1. orthorhombic CuHfInSe₃ [Cmcm, #63]: DFT-r2SCAN bulk-to-shear modulus ratio 1.76, P-wave velocity VP 3.14 km/s, transverse sound velocity 1.79 km/s, mean sound speed 1.98 km/s, θD 207 K, minimum phonon thermal conductivity 0.46 W/m-K
2. tetragonal Al₄MgRh₅ [P4/mmm, #123]: DFT-r2SCAN (remark: metallic, and in good metals electrons carry most of the heat) bulk-to-shear modulus ratio 1.68, P-wave velocity VP 6.54 km/s, transverse sound velocity 3.77 km/s, mean sound speed 4.18 km/s, θD 523 K, minimum phonon thermal conductivity 1.4 W/m-K
3. rhombohedral CuPdRh₂Sc₄ [R-3m, #166]: DFT-r2SCAN (remark: metallic, and in good metals electrons carry most of the heat) bulk-to-shear modulus ratio 2.90, P-wave velocity VP 5.24 km/s, transverse sound velocity 2.54 km/s, mean sound speed 2.86 km/s, θD 331 K, minimum phonon thermal conductivity 0.87 W/m-K
4. monoclinic Mo₃Ta₄Ti₄ [C2/m, #12]: DFT-r2SCAN (remark: metallic, and in good metals electrons carry most of the heat) bulk-to-shear modulus ratio 2.86, P-wave velocity VP 4.95 km/s, transverse sound velocity 2.42 km/s, mean sound speed 2.72 km/s, θD 315 K, minimum phonon thermal conductivity 0.83 W/m-K
5. alpha-AsLiO₆U: DFT-r2SCAN bulk-to-shear modulus ratio 2.07, P-wave velocity VP 3.77 km/s, transverse sound velocity 2.05 km/s, mean sound speed 2.28 km/s, θD 282 K, minimum phonon thermal conductivity 0.75 W/m-K
6. trigonal GaInSSe [P3m1, #156]: r2SCAN+rVV10 bulk-to-shear modulus ratio 1.74, P-wave velocity VP 3.30 km/s, transverse sound velocity 1.88 km/s, mean sound speed 2.09 km/s, θD 212 K, minimum phonon thermal conductivity 0.46 W/m-K
7. orthorhombic Au₂In₄La [Pnma, #62]: DFT-r2SCAN (remark: metallic, and in good metals electrons carry most of the heat) bulk-to-shear modulus ratio 2.46, P-wave velocity VP 3.45 km/s, transverse sound velocity 1.77 km/s, mean sound speed 1.98 km/s, θD 206 K, minimum phonon thermal conductivity 0.47 W/m-K
8. Cu4TiSe4 [I-42m]: DFT-r2SCAN bulk-to-shear modulus ratio 2.13, P-wave velocity VP 4.41 km/s, transverse sound velocity 2.37 km/s, mean sound speed 2.64 km/s, θD 291 K, minimum phonon thermal conductivity 0.70 W/m-K
9. LiB5O7(OH)2 [P21/c]: DFT-r2SCAN bulk-to-shear modulus ratio 1.82, P-wave velocity VP 5.06 km/s, transverse sound velocity 2.85 km/s, mean sound speed 3.17 km/s, θD 439 K, minimum phonon thermal conductivity 1.3 W/m-K
10. cubic Al₁₂RhY₄ [Im-3m, #229]: DFT-r2SCAN (remark: metallic, and in good metals electrons carry most of the heat) bulk-to-shear modulus ratio 1.29, P-wave velocity VP 6.71 km/s, transverse sound velocity 4.15 km/s, mean sound speed 4.57 km/s, θD 513 K, minimum phonon thermal conductivity 1.2 W/m-K
11. orthorhombic GeNRu₂Sr₂ [Immm, #71]: DFT-r2SCAN (remark: metallic, and in good metals electrons carry most of the heat) bulk-to-shear modulus ratio 2.52, P-wave velocity VP 4.82 km/s, transverse sound velocity 2.46 km/s, mean sound speed 2.76 km/s, θD 297 K, minimum phonon thermal conductivity 0.71 W/m-K
12. monoclinic C₆H₄Br₂S [P2₁/c, #14]: r2SCAN+rVV10 bulk-to-shear modulus ratio 1.69, P-wave velocity VP 2.85 km/s, transverse sound velocity 1.64 km/s, mean sound speed 1.82 km/s, θD 225 K, minimum phonon thermal conductivity 0.59 W/m-K